First-principles data

When Se on As's site in ScAsS3 [Pnma] is calculated with r2SCAN+rVV10 with HSE06 band edges, the transition level above valence band (+1/0) is 0.59 eV, the transition level below conduction band (+1/0) is 1.00 eV, the transition level above valence band (0/-1) is 1.03 eV and the transition level below conduction band (0/-1) is 0.56 eV. We ran r2SCAN with HSE06 band edges on Cu at an interstitial site (Cu_i) in m-hafnium(IV) oxide (remark: further charges may be stable) and found that its transition level below conduction band (+3/+2) is 4.78 eV, its transition level above valence band (+2/+1) is 2.29 eV, its transition level below conduction band (+2/+1) is 3.40 eV, its transition level above valence band (+1/-1) is 4.67 eV and its transition level below conduction band (+1/-1) is 1.02 eV. We ran r2SCAN+rVV10 on (C8H14N2)Cl2 [P-1] and found that its elastic constant (C44) is 9.9 GPa, its elastic constant (C55) is 11.0 GPa, its elastic constant (C66) is 4.2 GPa, its elastic constant (C14) is -0.8 GPa, its elastic constant (C15) is -1.5 GPa and its elastic constant (C16) is -3.2 GPa. When monoclinic ScZrAg [C2/m, monoclinic] is calculated with r²SCAN, the permittivity at 633 nm (ε1) is -4.9 and the permittivity at 633 nm (ε2) is 23. When monoclinic Rb3SmP2S8 [P21, monoclinic] is calculated with r2SCAN+rVV10 and r2SCAN, the electron Frohlich coupling is 3.16, the electron polaron binding is 69 meV, the electron polaron mass is 1.7 m_e, the hole Frohlich coupling is 4.68, the hole polaron binding is 104 meV and the mean longitudinal polar phonon is 21 meV. We ran GGA-PBEsol on CsSrIrH6 [F-43m] (on the lattice of CsBaIrH6) and found that its lowest optical phonon at the zone centre (negative if imaginary) is 51.29 cm⁻¹, its mean electronic relative permittivity is 3.595, its long-wavelength refractive index (mean over directions) is 1.896 and its birefringence (extraordinary less ordinary index) is 0.000. We ran r²SCAN on tetragonal Ag2FeGeS4 [I-42m, tetragonal] and found that its energy above hull is 14 meV/atom, its cohesive energy is 3.63 eV/atom and its density is 4.59 g/cm³. We ran r2SCAN+U+rVV10 on triclinic CrWF7 [P-1, triclinic] and found that its formation energy is -2.8 eV/atom. When C14 Laves phase DyOs2 is calculated with r²SCAN, the width of hyperbolic range is 0.00 eV and the mean interband ε2 from 800 to 2500 nm is 49. When rhombohedral AlRhF6 [R-3, rhombohedral] is calculated with r²SCAN, the bulk modulus is 57 GPa. When TaRh6In5 [Cmmm] is calculated with r²SCAN, the mean Bader basin volume (Ta) is 13.1 Å³, the mean Bader basin volume (Rh) is 18.0 Å³ and the mean Bader basin volume (In) is 15.1 Å³. We ran r²SCAN on stannite-type copper zinc tin selenide (for T = 300 K) and found that its cubic forces at classical thermal displacements percent of harmonic is 22, its four phonon percent of heat carrying phonons scattering is 16 and its tunnelling percent of conductivity is 2. We ran r²SCAN on hexagonal Zr4SnC2P [P-6m2, hexagonal] and found that its nearest neighbours (Zr–C) is 2.32 Å, its nearest neighbours (Zr–P) is 2.66 Å and its nearest neighbours (Zr–Sn) is 3.11 Å. When orthorhombic Ba(SCN)Cl·H2O [Pnma, orthorhombic] is calculated with r2SCAN+rVV10, the shear modulus is 13.7 GPa, the Young's modulus is 35.6 GPa, the Poisson ratio is 0.30, the density is 3.00 g/cm³, the hydrostatic bulk modulus is 28.2 GPa and the universal anisotropy index is 0.51. When Cu17Ni21Zr62 glass is calculated with r²SCAN (remark: a learned potential made the glass), the Kubo-Greenwood resistivity at 300 K is 162 μΩ cm. We ran r²SCAN on the (100) facet of cubic La6Ni6P17 [I-43m, cubic] (top layer 4 P, then LaP2) and found that its work function is 4.7 eV. When a freestanding sheet of trigonal HfSn2S6 [P-31m, trigonal] (1-layer slab) is calculated with rVV10, the cleavage energy is 0.3 J/m2. We ran r²SCAN on orthorhombic CaAlSiO4(OH) [P212121, orthorhombic] and found that its refractive indices for light polarised (along a) is 1.716, its refractive indices for light polarised (along b) is 1.738 and its refractive indices for light polarised (along c) is 1.738. We ran optB86b-vdW on Ti2NbV2Fe [C2/m] (-4.5% biaxial strain in the (100) plane, other dimensions held) (remark: doubtful: the average over energy may be far from the value at the Fermi level itself, and can even change the other way) and found that its density of states within about 0.2 eV of the Fermi level is 0.831 states/eV per atom. When hexagonal Zr5Si3(10-10) on orthorhombic PrScO3(100) is calculated with r2SCAN+rVV10, the shortest distance across is 2.03 Å and the interface dipole is 0.57 eV. We ran r²SCAN on monoclinic SbO2F [Cc, monoclinic] and found that its electron effective mass is 0.49 m_e. We ran r2SCAN+U on rhombohedral SrUCl6 [R-3, rhombohedral] and found that its magnetisation is 0.092 T. We ran r2SCAN+rVV10 on monoclinic Cu2Sb2S5 [C2/m, monoclinic] and found that its states at the Fermi level per eV per atom of its element (Cu 3d) is 0.68, its states at the Fermi level per eV per atom of its element (Sb 5s) is 0.097, its states at the Fermi level per eV per atom of its element (Sb 5p) is 0.11 and its states at the Fermi level per eV per atom of its element (S 3p) is 0.61. When SbTiO3 [R3m] is calculated with MACE-MPA-0 (machine-learned potential), the volume is 14 Å³/atom. We ran r2SCAN + spin-orbit coupling on orthorhombic tin(II) oxide carbodiimide (Sn2O(CN2)) [Pccn, orthorhombic] and found that its undoped Seebeck coefficient with scattering by density of states (900 K) is 149 μV/K. When tetragonal HfMnRh2 [P4/mmm, tetragonal] is calculated with r²SCAN, the resistivity times mean free path along worst axis is 30.9 ×10⁻¹⁶ Ω m² and the spin polarisation of current is -37 %. We ran r2SCAN shifted to the HSE06 gap on meisserite (Na5UO2(HSO4)(SO4)3·H2O) and found that its onset of direct absorption at 1 per μm is 4.13 eV, its theoretical onset above band gap is 0.21 eV, its onset of direct absorption at 10 per μm is 4.43 eV, its direct absorption at 589 nm is 0.00 per μm and its efficiency of an ideal solar cell 0.5 μm thick by direct absorption is 0.0 %. We ran r²SCAN on CuPtRhS4 [Imma] (at 600 K) and found that its lattice thermal conductivity is 8.1 W/(m K), its isotopically pure lattice thermal conductivity is 8.1 W/(m K), its lattice thermal conductivity in 100 nm grains is 4.6 W/(m K), its lattice thermal diffusivity is 3.5 mm²/s, its isochoric heat capacity is 2.32 MJ/(m³ K) and its heat capacity weighted anharmonic linewidth percent of frequency is 1.5. When tetragonal ordered Zr0.5Ti0.5Al [P4/mmm, tetragonal] is calculated with r²SCAN, the states at the Fermi level is 0.78 per eV per atom. When tetragonal Fe7GaAl4 [P4/mmm, tetragonal] is calculated with r²SCAN, the density is 6.34 g/cm³, the energy above competing phases is 100 meV/atom, the cohesive energy is 4.27 eV/atom and the states at Fermi level is 0.59 per eV per atom. When tetragonal Ba2Zn3In4Al [P-4m2, tetragonal] is calculated with r²SCAN (remark: metallic, and in good metals electrons carry most of the heat), the bulk over shear modulus is 2.05, the longitudinal sound speed is 3.57 km/s, the transverse sound speed is 1.94 km/s, the mean sound speed is 2.17 km/s, the Debye temperature is 219 K and the minimum lattice thermal conductivity is 0.48 W/(m K). We ran r2SCAN+rVV10 on orthorhombic Sr3SiO [Pnma, orthorhombic] and found that its bulk modulus is 52 GPa.